Computed values

With HSE06, we obtain for Ge<sub>6</sub>SiO<sub>8</sub> (F-43m) a unit cell volume of 969.8 Å³ and a number of formula units Z of 4.